Computed values

BaLa2Pt (R-3m), (11-20) surface, 4.2 Å film | DFT (PBEsol) | density of states within about 0.2 eV of the Fermi level 1.562 states/eV per atom
TiSb₂/GaSb(001) | r2SCAN with HSE06 band edges (remark: this method failed its lab check) | electron barrier 0.46 eV | hole barrier 0.08 eV
Y4AlS3 (Cmmm), P substituting for S (site 2 of 2), 1 in 12 | r2SCAN meta-GGA | substitution energy 0.8 eV
CuSe₄S₂Br₂ (P-1, triclinic) | r2SCAN+rVV10 shifted to the HSE06 gap | refractive index at 589 nm (at 13° from a) 2.35 | refractive index at 589 nm (at 15° from b) 2.81 | refractive index at 589 nm (at 29° from c) 3.40
PdIrSc₂ (P4/mmm, tetragonal) | r2SCAN meta-GGA | width of hyperbolic range 0.00 eV | mean interband ε2 from 800 to 2500 nm 29
L10 PtCo (P4/mmm, tetragonal), isolated In solute atom | r2SCAN meta-GGA (remark: it replaces Co) | heat of solution at saturation 0.68 eV | change of volume 9.4 Å³ per solute atom
ZnCoSc (Imma, orthorhombic) | r2SCAN meta-GGA | elastic constant (C11) 179 GPa | elastic constant (C12) 68.0 GPa | elastic constant (C13) 93.9 GPa | elastic constant (C22) 232 GPa | elastic constant (C23) 56.9 GPa | elastic constant (C33) 155 GPa
MgTi2In4 (I4/mmm) | r2SCAN meta-GGA | log moment slope with log volume 1.82 | hydrostatic bulk modulus 69.5 GPa